With r2SCAN, we obtain for VTa3 in Cmcm an orbital-resolved DOS at EF for Ta 5d (eV⁻¹ per Ta atom) of 0.84 and an orbital-resolved DOS at EF for V 3d (eV⁻¹ per V atom) of 0.91.

With r2SCAN, we obtain for Tc2P3 in C2/m an orbital-resolved DOS at EF for Tc 4d (eV⁻¹ per Tc atom) of 0.50 and an orbital-resolved DOS at EF for P 3p (eV⁻¹ per P atom) of 0.091.